Computed values

Q: What does HSE06 hybrid DFT give for ScVB2O6 (R-3)?
A: The largest atomic spin magnetic moment is 1.588 μB.

Task: estimate the TASK result for InFeB2O6 (R-3) (+2% uniaxial strain along [11-20]) (remark: not the ground state).
Answer: largest atomic spin magnetic moment 4.309 μB

Task: estimate the r2SCAN+D3(BJ)-ATM result for In2CuO4 (P4/ncc) (on the lattice of Bi2CuO4).
Answer: largest atomic spin magnetic moment 0.631 μB

Q: What does DSH give for NaLi2CrF6 (R-3)?
A: The largest atomic spin magnetic moment is 2.921 μB.

Task: estimate the DFT (PBEsol) result for the (11-20) SrRuOsO6 surface (P312) (5.3 Å thick film) (remark: doubtful).
Answer: largest atomic spin magnetic moment 0.001 μB

Q: What does HSE06 hybrid DFT give for ErOH (F-43m)?
A: The largest atomic spin magnetic moment is 2.942 μB.

Task: estimate the HSE06 hybrid DFT result for Mn2Ti3AlS8 (R-3m).
Answer: largest atomic spin magnetic moment 4.424 μB

Task: estimate the HSE06 hybrid DFT result for MoPO5 (C2/c) (at 8 GPa).
Answer: largest atomic spin magnetic moment 0.872 μB